{"compound": "Ca4PS2Cl", "space_group": "I4/mmm, No. 139", "method": "OFR2", "unit cell volume [Å³]": 370.1, "number of atoms in the cell": 16}
{"compound": "SrFe2O5", "space_group": "Cmmm, No. 65", "method": "r²SCAN+U", "unit cell volume (Z = 2) [Å³]": 176.2}
{"compound": "Fe3GaSb2", "space_group": "P6/mmm, No. 191", "method": "HSE12", "unit cell volume [Å³]": 112.4, "number of formula units Z": 1, "volume per atom [Å³]": 18.74}
{"compound": "LiNaIn2Se4", "space_group": "I-4", "method": "MACE-MPA-0+D3(BJ) (machine-learned potential)", "unit cell volume [Å³]": 445.1, "number of atoms in the cell": 16}
{"compound": "BaCoSi2", "space_group": "Pmmn, No. 59", "method": "r²SCAN", "unit cell volume (Z = 2) [Å³]": 161.8}
{"compound": "NaIn4I5", "space_group": "R-3m, No. 166", "method": "PBEsol", "unit cell volume (hexagonal axes, 30 atoms) [Å³]": 1148}
{"compound": "inverse perovskite Ba3PbO", "method": "MACE-MPA-0 (machine-learned potential)", "unit cell volume (Z = 1) [Å³]": 169.5}
{"compound": "MgCdCaO3", "space_group": "C2/m", "method": "r²SCAN", "unit cell volume (Z = 4) [Å³]": 340.3}
{"compound": "Na3AmF8", "space_group": "I4/mmm, No. 139", "method": "r²SCAN", "unit cell volume [Å³]": 310.3, "number of atoms in the cell": 24}
{"compound": "Cd4SeSTe2", "space_group": "Aem2, No. 39", "method": "WC", "unit cell volume [Å³]": 967.2, "number of formula units Z": 4}
{"compound": "MnN", "space_group": "F-43m", "method": "r²SCAN+rVV10", "unit cell volume [Å³]": 86.80, "number of atoms in the cell": 8}
{"compound": "Co2PtPd", "space_group": "P4/nmm, No. 129", "method": "EAM (force field)", "unit cell volume (Z = 2) [Å³]": 103.2}